compound, space group, case, functional, remark, result
ZrNb3C4, Pmmm, -, HSEsol, -, cell volume per atom 11.3 Å³ per atom
TaSr2NO3, #63, -2.4% biaxial strain in the (010) plane, r2SCAN, doubtful, "direction-averaged optical dielectric constant 5.131; n_avg (long-wavelength limit, mean over directions) 2.265"
Ag6VF12, R-3, (0001) surface, r2SCAN, -, surface formation energy 0.20 J m-2
AuHf4C2, #63, -, r2SCAN, -, Hf 5d projected DOS at the Fermi level (states/eV per Hf atom) 0.52; Au 5d projected DOS at the Fermi level (states/eV per Au atom) 0.13; C 2p projected DOS at the Fermi level (states/eV per C atom) 0.094
YSiF7, P21, -, r2SCAN, -, n-type DOS effective mass 8.0 m0; CB effective density of states at 300 K 5.7e+20 per cm³; energy distance from the lowest conduction band to the next 0.06 eV; hole effective mass m_p* 40 m0; density of states effective mass of holes 28 m0; effective density of states at the valence band edge at 300 K 3.8e+21 per cm³
Sc2YCaS4, #10, -, r2SCAN, -, imaginary part of the dielectric constant due to interband transitions at 3 eV 0.76; imaginary part of the dielectric constant due to interband transitions at 5 eV 4.3
Rb3Ca2UO6, C2/m, -, r2SCAN+U, -, ΔE_hull 0.0 meV atom⁻¹; mass density 5.38 g/cm3
Ag2YCa2, #127, -, r2SCAN, -, ρ × λ (worst axis) 41.6 ×10⁻¹⁶ Ω m²
InHg2Au2PdLa3, #38, -, r2SCAN, -, computed band gap with SOC 0.00 eV
Rb3Bi3UTe8, R-3m, -, r2SCAN+rVV10, -, basal-plane hole effective mass 9.8 m0
BaFeSi4O10, P21212, -, r2SCAN+U, -, rms displacement of Ba along the a axis at 298 K 0.129 Å; root mean square displacement (RMSD) of Ba along the crystallographic b axis at 298 K 0.117 Å; rms vibrational amplitude of barium in the c direction at 298 K 0.093 Å; rms displacement of Fe along the a axis at 298 K 0.074 Å; root mean square displacement (RMSD) of Fe along the crystallographic b axis at 298 K 0.074 Å; rms vibrational amplitude of iron in the c direction at 298 K 0.115 Å
sodium metastannate, #12, -, r2SCAN shifted to the HSE06 gap, -, RI (long-wavelength limit) 1.77; electronic dielectric constant 3.12; RI at 589 nm 1.80; optical anisotropy Δn in the long-wavelength limit 0.044; birefringence at 589 nm 0.048; Abbe's number 35
RhF3, R-3c, "interstitial Rh, in the growth that favours it most", r2SCAN with HSE06 band edges, -, "defect formation energy ΔH_D,q (q = +1, E_F = E_V) 2.47 eV; defect formation energy ΔH_D,q (q = 0, E_F = E_V) 4.22 eV; defect formation energy ΔH_D,q (q = -1, E_F = E_V) 7.41 eV"
ordered CuI0.5Cl0.5, #122, -, r2SCAN, -, first-neighbor distance r(Cu–Cl) 2.35 Å; first-neighbor distance r(Cu–I) 2.59 Å
C5H10Ag2N4S2, #13, -, r2SCAN+rVV10, -, principal component of the electric field gradient at the silver site -15.2 ×10²¹ V/m²; asymmetry parameter η of the Ag EFG tensor 0.16; principal component of the electric field gradient at the sulfur site 20.3 ×10²¹ V/m²; asymmetry parameter η of the S EFG tensor 0.17; magnitude of the S quadrupole coupling constant 34.1 MHz; maximum sulfur nuclear quadrupole resonance (NQR) frequency 17.2 MHz
In5Cd2Pt4Cs, #129, -, r2SCAN+rVV10, -, shear modulus μ 22 GPa; Young's modulus 59 GPa
film of SrP(10-10) on Mg2GeO4(110), -, -, r2SCAN+rVV10, -, work of separation W_sep 2.58 J m-2; shortest film–substrate distance 2.35 Å; interfacial dipole -0.87 eV
AsSeCl, P3m1, at 2 GPa, HSE06+D3, -, computed VBM–CBM gap 1.63 eV
Hf2Sb3Te, Cm, -, r2SCAN+rVV10, -, average interband ε₂ between 800 and 2500 nm 19
amorphous Al54B26Si20 oxide, -, -, r2SCAN+rVV10, a learned potential made the glass; this method failed its lab check; its conductivities tend to be low, Allen–Feldman thermal conductivity κ_AF at 300 K 0.977 W m-1 K-1; thermal diffusivity coefficient at 300 K 0.474 mm²/s
Rb6Ba2CaI12, R-3, -, r2SCAN, -, mass density 3.87 g/cm3; decomposition energy (negative if stable) 28 meV atom⁻¹; cohesive energy 3.06 eV/atom
AmCuS2, #14, -, r2SCAN, -, cell volume per atom 19.4 Å³ per atom
Pb2InP3O11, #14, -, r2SCAN shifted to the HSE06 gap + SOC, -, RI (long-wavelength limit) 1.83; electronic dielectric constant 3.36; RI at 589 nm 1.86; optical anisotropy Δn in the long-wavelength limit 0.024; birefringence at 589 nm 0.025; Abbe's number 38
GaSr3Na3P4, #186, -, r2SCAN+rVV10 and r2SCAN, signs depend on the cell's orientation, piezoelectric constant d15 -0.6 pC/N; piezoelectric constant d31 3.2 pC/N; piezoelectric constant d33 -6.3 pC/N